Task: estimate the rev-vdW-DF2 result for ferrous chloride (space group C2/m) (remark: not the ground state).
Answer: conventional cell volume (6 atoms) 123.9 Å³

Task: estimate the HSE06+D3 result for Cu3Ge4Te2I7 (space group P3m1).
Answer: unit cell volume 459.8 Å³, number of atoms in the cell 16 and volume per atom 28.74 Å³

Q: What does BEEF-vdW give for Al3GaN4 (space group R3m)?
A: The unit-cell volume (hexagonal axes) is 263.3 Å³ and the number of formula units Z is 3.

Task: estimate the r2SCAN+rVV10 result for Cs2TiBr4F2 (space group C2/m).
Answer: cell volume V (Z = 2) 526.1 Å³